Computed values

formula  space group  method  remark  result
CoNiAl5  Cm  HSE06 hybrid DFT  doubtful: it includes the strain energy of another functional's geometry  E_f -0.15 eV/atom
ScCuAl4  I4/mmm  r2SCAN meta-GGA  -  mass per unit volume 3.81 g/cm^3; formation energy ΔE_cp relative to the most competing phases 27 meV per atom; density of states at the Fermi energy 0.22 per eV per atom
Ti₅WCo₄  P4/mmm, no. 123  r2SCAN meta-GGA  -  log-log slope of magnetic moment versus volume 2.07; hydrostatic bulk modulus 166 GPa
TaPdTe₂  P2₁/c, no. 14  r2SCAN+rVV10  -  bulk interlayer spacing 7.40 Å; min. interlayer contact length 3.90 Å